First-principles data

Crystal & Symmetry & Method & Result \\
\hline
Ge2O3(SO4) & Pmn2_1 & r2SCAN+rVV10 & elastic tensor component C44 5.8 GPa; elastic tensor component C55 28.7 GPa; elastic tensor component C66 9.3 GPa \\
Sc2SnTe4 & C2/m & r2SCAN+rVV10 & elastic tensor component C44 20.2 GPa; elastic tensor component C55 19.9 GPa; elastic tensor component C66 24.4 GPa; elastic tensor component C15 -0.2 GPa; elastic tensor component C25 -1.1 GPa; elastic tensor component C35 1.5 GPa \\
phosphenic fluoride & P2_12_12_1 & r2SCAN+rVV10 & elastic tensor component C11 91.8 GPa; elastic tensor component C12 24.4 GPa; elastic tensor component C13 24.9 GPa; elastic tensor component C22 30.4 GPa; elastic tensor component C23 6.2 GPa; elastic tensor component C33 44.2 GPa \\
Fe5Sn & C2/m & r2SCAN & elastic tensor component C11 299 GPa; elastic tensor component C12 55.3 GPa; elastic tensor component C13 101 GPa; elastic tensor component C22 288 GPa; elastic tensor component C23 120 GPa; elastic tensor component C33 233 GPa \\
Mg3TiZn8 & P3m1 & r2SCAN & elastic tensor component C11 153 GPa; elastic tensor component C12 54.3 GPa; elastic tensor component C13 42.8 GPa; elastic tensor component C33 161 GPa; elastic tensor component C44 48.7 GPa; elastic tensor component C14 -3.9 GPa \\
PrNi3In6 & Pmmn & r2SCAN & elastic tensor component C44 34.0 GPa; elastic tensor component C55 49.3 GPa; elastic tensor component C66 60.1 GPa \\
Ca2MgP2 & Cmc2_1 & r2SCAN & elastic tensor component C11 123 GPa; elastic tensor component C12 32.9 GPa; elastic tensor component C13 31.4 GPa; elastic tensor component C22 95.0 GPa; elastic tensor component C23 35.2 GPa; elastic tensor component C33 70.3 GPa \\
Ba2Cu3F12 & P-1 & r2SCAN & elastic tensor component C44 35.9 GPa; elastic tensor component C55 35.6 GPa; elastic tensor component C66 31.1 GPa; elastic tensor component C14 -4.5 GPa; elastic tensor component C15 5.0 GPa; elastic tensor component C16 8.3 GPa \\